Simulation summary

[AFQMC on the volume (with the RPA's size correction)] rhombohedral Th2ScP2ON (space group R3m): equilibrium volume V0 from auxiliary-field QMC = 19.19 A^3/atom, relative AFQMC correction to the equilibrium volume = -0.8 %, AFQMC bulk modulus = 131 GPa